Computed values

ZnCaGe2O6 (C2/c, monoclinic) was studied in DFT (r2SCAN), where its RMS atomic displacement (Ge, a axis, 298 K) equals 0.075 Å, its Ge rms displacement from equilibrium along b, ⟨u_b²⟩^(1/2), at 298 K equals 0.080 Å, its rms thermal displacement of Ge atoms parallel to c at 298 K equals 0.069 Å, its RMS atomic displacement (O, a axis, 298 K) equals 0.096 Å, its O rms displacement from equilibrium along b, ⟨u_b²⟩^(1/2), at 298 K equals 0.104 Å and its rms thermal displacement of O atoms parallel to c at 298 K equals 0.089 Å. Cs2K2OBr2 (I4/mmm) was studied in r²SCAN+rVV10, where its E_form equals -1.71 eV/atom. CaI2(0001) (P-3m1)/AlAs(110) (F-43m) was studied in r²SCAN+rVV10 with HSE06 band edges, where its valence band offset E_v(CaI2) − E_v(AlAs) equals -1.31 eV and its conduction band offset E_c(CaI2) − E_c(AlAs) equals 0.99 eV. Within r²SCAN+rVV10 shifted to the HSE06 gap, pyridine iodine monochloride (P21/m, monoclinic) is found to have an index of refraction along b at a wavelength of 589 nm of 1.78, a refractive index at 589 nm at 32° to the c axis of 1.98 and a refractive index at 589 nm in a direction 19° from the a axis of 2.14. Within r²SCAN+rVV10, a neutral K interstitial in K2CdSnS4 (C2) (32-atom cell) is found to have a total magnetization of the cell of 1 μB and a maximum atom-resolved spin moment of 0.205 μB. Within AM05, HfPbS3 (R3m, rhombohedral) (remark: doubtful: it includes the strain energy of another functional's geometry) is found to have a ΔE relative to Pm-3m of -121.7 meV/atom. IrNiLa2 (Cm, monoclinic) was studied in AM05, where its calculated bandgap energy equals 0.00 eV. MoTaTi6Ge4 (C2/m, monoclinic) was studied in N12, where its calculated bandgap energy equals 0.00 eV. Within r²SCAN+rVV10, In2Nb3S6 (R32) is found to have an unscreened plasma energy of the conduction electrons of 2.13 eV, a minimum Drude plasma frequency over polarization directions of 0.58 eV, a lowest plasmon energy of 19.53 eV, a solar energy absorption of an opaque layer of 64 %, a visible transmittance T_vis at a film thickness of 10 nm of 41 % and a hyperbolic window width of 0.22 eV. Within PBEsol+DMFT, chromium(II) diphosphate (C2/m, monoclinic) is found to have a largest local d moment surviving at long times in the paramagnet of 3.920 μB and a largest instantaneous d-electron local moment of 3.963 μB. ZnNiLa (C2/m, monoclinic) was studied in DFT (r2SCAN), where its hyperbolic window width equals 0.00 eV and its average interband dielectric loss factor ε″ over the 800–2500 nm band equals 37. GaFe5Ti6 (Immm, orthorhombic) was studied in DFT (r2SCAN), where its E_form equals -0.26 eV/atom. Within MEAM (force field), Fe3Mn (Pm-3m, cubic) is found to have a G_H of 46.34 GPa, a Young's modulus (Voigt–Reuss–Hill average) of 127.0 GPa, an elastic constant C11 of 193.3 GPa, an elastic constant C12 of 149.3 GPa, an elastic constant C44 of 75.91 GPa and a ν (Hill average) of 0.371. Within mBEEF, 2H-silicon carbide (P63mc, hexagonal) ([0001] axis strained uniaxially by -1.5%) is found to have a calculated bandgap energy of 2.89 eV. In experiments on unstrained SiC (2H, P63mc), the band gap is 3.2 eV. the MgxZn1−xO (x = 0.375)/MgxZn1−xO (x = 0.0625) heterojunction (substrate: In0.125Ga0.875N(0001)) was studied in HSE06 + SOC, where its conduction band offset E_c(Mg0.0625Zn0.9375O) − E_c(Mg0.375Zn0.625O) equals -0.455 eV, its calculated band gap of Mg0.375Zn0.625O equals 3.341 eV and its calculated band gap of Mg0.0625Zn0.9375O equals 2.605 eV. Sc2Te3(001) (Fddd) on a RbGeI3(110) (Pm-3m) substrate was studied in r²SCAN+rVV10, where its work of separation equals 0.29 J m-2, its shortest interatomic distance across the interface equals 3.04 Å and its interface dipole barrier equals 0.69 eV. Within DFT (r2SCAN), PtNi2S4 (Imma, orthorhombic) is found to have a N(E_F) of 0.34 per eV per atom. Within DFT (r2SCAN), AgBa3F7 (Cmcm, orthorhombic) is found to have a ΔE_hull of 79 meV/atom, a cohesive energy per atom of 4.93 eV/atom and a density of 5.56 g cm⁻³. Within DFT (r2SCAN), AuLaBa (Cmcm, orthorhombic) is found to have a mean net atomic charge of Ba from Bader analysis of 1.12 e, a mean net atomic charge of La from Bader analysis of 0.45 e and a mean net atomic charge of Au from Bader analysis of -1.57 e. Ca2Fe2C3 (C2/m) was studied in DFT (r2SCAN), where its main component V_zz of the EFG tensor at Ca equals 2.36 ×10²¹ V/m², its electric field gradient asymmetry η at the calcium nucleus equals 0.58, its modulus of the calcium nuclear quadrupole coupling e²Qq/h equals 2.33 MHz, its highest-frequency Ca NQR line equals 0.482 MHz, its main component V_zz of the EFG tensor at Fe equals -3.36 ×10²¹ V/m² and its electric field gradient asymmetry η at the iron nucleus equals 0.55. NiMg3Sb (P4/nmm, tetragonal) was studied in r²SCAN+rVV10, where its volume equals 21.1 Å3/atom. KZnSeF (P63mc) was studied in DFT (r2SCAN), where its main component V_zz of the EFG tensor at K equals 0.85 ×10²¹ V/m², its electric field gradient asymmetry η at the potassium nucleus equals 0.00, its modulus of the potassium nuclear quadrupole coupling e²Qq/h equals 1.24 MHz, its highest-frequency K NQR line equals 0.619 MHz, its main component V_zz of the EFG tensor at Zn equals 0.39 ×10²¹ V/m² and its electric field gradient asymmetry η at the zinc nucleus equals 0.00. K3GeTe3 (C2/c) was studied in r²SCAN+rVV10 shifted to the HSE06 gap, where its long-wavelength limit of the optical refractive index n_∞ equals 2.35, its electronic part of the relative permittivity (ε_el) equals 5.53, its n(589 nm) equals 2.88, its Δn (long-wavelength limit) equals 0.137, its birefringence at 589 nm equals 0.433 and its lowest photon energy with direct absorption coefficient α_dir ≥ 1 μm⁻¹ equals 2.04 eV. Within DFT (r2SCAN), Co2As (Fm-3m) is found to have a real dielectric function ε_1(633 nm) of -3.2 and an imaginary part of the dielectric function at 633 nm of 16.